TbMoO₄Cl in #12 / r2SCAN / bulk-to-shear modulus ratio 3.47 / longitudinal wave velocity 4.78 km/s / vt 2.18 km/s / Debye velocity 2.46 km/s / TD 283 K / minimal lattice thermal conductivity (k_min) 0.76 W/m-K
YPt₆Zn in #123 / r2SCAN / PDOS(EF) of yttrium 4d orbitals per eV per atom of Y 0.20 / PDOS(EF) of platinum 5d orbitals per eV per atom of Pt 0.90 / PDOS(EF) of zinc 3d orbitals per eV per atom of Zn 0.009
amorphous In₁₉.₂Ga₁₁.₅Ge₇.₇O₆₁.₅ / r2SCAN+rVV10 (remark: a learned potential made the glass; this method failed its lab check; its conductivities tend to be low) / thermal conductivity (Allen-Feldman, 600 K) 0.854 W/m-K
Ge3Pb5 in P-43m / HSE06 (remark: doubtful: it includes the strain energy of another functional's geometry) / formation energy 0.28 eV/atom